Calculated properties

compound, symmetry, functional, remark, enthalpy of formation [eV per atom]
AgRbSe4, P2_12_12_1, r²SCAN+rVV10, -, -0.46
CoCu3K2F12, P-1, r²SCAN+U, -, -2.19
Cu4ScLa, P6/mmm, vdW-DF-cx, doubtful: it includes the strain energy of another functional's geometry, -0.18
HfGe2N4, I-42d, r2SCAN meta-GGA, -, -0.59